{"formula": "Zr4N4BrClI2", "sg": "Aem2, no. 39", "xc": "HSE06+D3", "volume of the conventional unit cell [Å³]": 1125, "number of atoms in the cell": 48}
{"formula": "SrAu5In", "sg": "I-4m2", "xc": "r²SCAN", "unit-cell volume [Å³]": 290.6, "number of atoms in the cell": 14}
{"formula": "PbZn4S3Se2", "sg": "Imm2", "xc": "PET-MAD-S 1.6 (machine-learned potential)", "volume of the unit cell [Å³]": 468.1, "number of atoms in the cell": 20}
{"formula": "Ce3Pt3Sb4", "sg": "I-43d, no. 220", "xc": "r²SCAN+rVV10", "conventional cell volume [Å³]": 936.8, "number of atoms in the cell": 40}
{"formula": "AgNiHfF7", "sg": "Cmcm", "xc": "PBE+U", "volume of the unit cell (Z = 4) [Å³]": 561.6, "volume per atom [Å³]": 14.04}
{"formula": "Zr2TiMg3", "sg": "P4/mmm, no. 123", "xc": "HSE12s", "unit cell volume (6 atoms) [Å³]": 124.4}
{"formula": "TaNbC", "sg": "P3m1", "xc": "GGA-PBE", "unit cell volume [Å³]": 211.0, "number of atoms in the cell": 15}
{"formula": "Th2HgC", "sg": "R3m", "xc": "r²SCAN", "volume of the conventional unit cell (hexagonal axes) [Å³]": 291.4, "number of formula units Z": 3}
{"formula": "WAs2", "sg": "I4/mmm, no. 139", "xc": "LDA", "cell volume V (6 atoms) [Å³]": 104.3, "volume per atom [Å³]": 17.38}
{"formula": "SnSi2O6", "sg": "C2, no. 5", "xc": "WC", "unit-cell volume [Å³]": 239.6, "number of atoms in the cell": 18}
{"formula": "marshite (CuI)", "xc": "GGA-PBE", "unit cell volume [Å³]": 227.8, "number of atoms in the cell": 8}
{"formula": "orthorhombic MgSiN2", "sg": "Pna21, no. 33", "xc": "GGA-PBE", "cell volume V (Z = 4) [Å³]": 173.3}
{"formula": "ScTaCo2Bi2", "sg": "Pmn21, no. 31", "xc": "r²SCAN", "cell volume (Z = 2) [Å³]": 227.2}
{"formula": "VMo2N3", "sg": "R32, no. 155", "xc": "GGA-PBEsol", "cell volume V (hexagonal axes, Z = 3) [Å³]": 169.5, "volume per atom [Å³]": 9.417}
{"formula": "C5FeO5", "sg": "C2/c, no. 15", "xc": "PET-MAD-S 1.6+D3(BJ) (machine-learned potential)", "unit cell volume (44 atoms) [Å³]": 661.9, "volume per atom [Å³]": 15.04}
{"formula": "PbCu2CdSeS3", "sg": "Cm, no. 8", "xc": "r²SCAN", "cell volume [Å³]": 365.8, "number of formula units Z": 2, "volume per atom [Å³]": 22.86}
{"formula": "Ga4SiO8", "sg": "C2/m, no. 12", "xc": "GGA-PBEsol", "unit cell volume (26 atoms) [Å³]": 274.2, "volume per atom [Å³]": 10.55}
{"formula": "stannite-type Cu2HgSnSe4", "xc": "SevenNet-l3i5+D3(BJ) (machine-learned potential)", "conventional cell volume (16 atoms) [Å³]": 392.1}
{"formula": "Cs3CePu2Te6", "sg": "C2/m, no. 12", "xc": "r²SCAN+rVV10", "cell volume (Z = 2) [Å³]": 990.5}
{"formula": "L12 PtNi3", "sg": "Pm-3m", "xc": "WC", "cell volume V [Å³]": 46.79, "number of formula units Z": 1}
{"formula": "TaVO4", "sg": "P21/c, no. 14", "xc": "GGA-PBEsol", "conventional cell volume [Å³]": 130.8, "number of formula units Z": 2, "volume per atom [Å³]": 10.90}
{"formula": "Pt2NiCu9", "sg": "P4/mmm, no. 123", "xc": "PW91", "unit cell volume (12 atoms) [Å³]": 149.4}
{"formula": "Mg4SiGe", "sg": "P4/mmm", "xc": "LDA", "volume of the unit cell (6 atoms) [Å³]": 125.8}
{"formula": "SrGeS2O8", "sg": "R-3m, no. 166", "xc": "r²SCAN", "unit cell volume (hexagonal axes) [Å³]": 442.9, "number of formula units Z": 3}